Computed values

At the DFT (r2SCAN) level, Sc2ZrFe [Imm2, #44] shows a calculated band-gap energy of 0.00 eV.
According to DSH, Na2LiCu3C6 [R32, #155] has a calculated band-gap energy of 4.18 eV.
At the hybrid DFT (HSE06) level, Ca4PNSe [Cmcm, #63] shows a calculated band-gap energy of 1.69 eV.
At the r2SCAN0 level, Ba2HgS5 [Pnma, #62] shows a calculated band-gap energy of 3.60 eV.
According to DFT (r2SCAN), Ba7Pd4Au [Cm, #8] has a calculated band-gap energy of 0.00 eV.
According to hybrid DFT (HSE06), AcTiTaO6 [C2, #5] has a calculated band-gap energy of 5.19 eV.
According to hybrid DFT (HSE06), NaLi2TiBr6 [P1, #1] has a calculated band-gap energy of 2.57 eV.
At the HSE06@PBE level, a free-standing 2D crystal of SnGeS3 (under an in-plane biaxial strain of +1%) shows a calculated band-gap energy of 2.85 eV.
At the DSH level, BeCu2Br4 [I-42m] shows a calculated band-gap energy of 5.40 eV.
According to rVV10, Ca6SO2Br6 [P-31m] (on the lattice of Ca6SO2Cl6) has a calculated band-gap energy of 2.92 eV.
At the DD-r2SCANH with spin-orbit coupling level, MgGeTeO6 [P42nm, #102] shows a calculated band-gap energy of 4.35 eV.
According to hybrid DFT (HSE06), Rb4SnBr6 [R-3c, #167] has a calculated band-gap energy of 4.10 eV.
According to hybrid DFT (HSE06), Cu2GaAlS4 [P1, #1] has a calculated band-gap energy of 1.53 eV.
According to hybrid DFT (HSE06), beta-FeP4 [C2/c] has a calculated band-gap energy of 1.73 eV. As measured, FeP4 (monoclinic, P21/c) has a band gap of 0.32 eV (300 K, thermal gap, twice the resistivity activation energy, resistivity vs temperature).
According to r2SCAN+rVV10, Cu2ZnSnO4 [Pbcn, #60] has a calculated band-gap energy of 0.81 eV.
According to LC-ωPBE, Ra2ZrSnO6 [Fm-3m] has a calculated band-gap energy of 11.22 eV.
According to hybrid DFT (HSE06), NaAgLi2ZrO4 [Cm, #8] has a calculated band-gap energy of 3.02 eV.
According to DD-RSH-CAM with spin-orbit coupling, Zn4SeS3 [P-43m, #215] has a calculated band-gap energy of 3.67 eV.
According to r2SCAN+rVV10, Cs2SnNb6Cl18 [R-3] has a calculated band-gap energy of 1.19 eV.
According to hybrid DFT (HSE06), ZnCoPu2O8 [Cmmm, #65] has a calculated band-gap energy of 1.89 eV.
According to r2SCAN+rVV10, K4TlLa3S8 [R-3m, #166] has a calculated band-gap energy of 0.74 eV.
At the r2SCAN+rVV10 level, CH7N5O3 [P-1, #2] shows a calculated band-gap energy of 3.95 eV.
According to hybrid DFT (HSE06), V2Ir [Fd-3m] has a calculated band-gap energy of 0.00 eV. In the lab, V2Ir (phase not stated) shows a band gap of 0 eV (a metal, no gap).
According to DFT (r2SCAN), NbCuGe [P4/nmm] has a calculated band-gap energy of 0.00 eV.
At the DFT (r2SCAN) level, Cu6Zn6Sn [Immm, #71] shows a calculated band-gap energy of 0.00 eV.
According to AM05, Ga2S2Te [I41md] has a calculated band-gap energy of 2.12 eV.
At the DFT (r2SCAN) level, NaBiW2S8 [C2/m] shows a calculated band-gap energy of 0.54 eV.
According to hybrid DFT (HSE06), LiTl2VCl5 [Cmc21, #36] has a calculated band-gap energy of 2.75 eV.
According to hybrid DFT (HSE06), Cs4ZnAsP [R3m, #160] has a calculated band-gap energy of 1.32 eV.
According to hybrid DFT (HSE06), Hf3Nb3Sn2 [R32, #155] (1/1 SL) has a calculated band-gap energy of 0.00 eV.
According to HSEsol+SOC, the (100) surface of BiSO3F [P21/m] (9.1 Å film) has a calculated band-gap energy of 3.98 eV.
According to DFT (r2SCAN), Y2Ag [P-62m, #189] (P = 2 GPa) has a calculated band-gap energy of 0.00 eV.